DFT (r2SCAN) gives Co2Ni13 [No. 2] an elastic constant (C24) of -5.2 GPa, an elastic constant (C25) of -1.6 GPa, an elastic constant (C26) of 1.6 GPa, an elastic constant (C34) of 1.7 GPa, an elastic constant (C35) of 0.5 GPa and an elastic constant (C36) of 42.0 GPa. DFT (r2SCAN) gives TiRhIrZn [F-43m] an elastic constant (C11) of 343 GPa, an elastic constant (C12) of 175 GPa and an elastic constant (C44) of 126 GPa.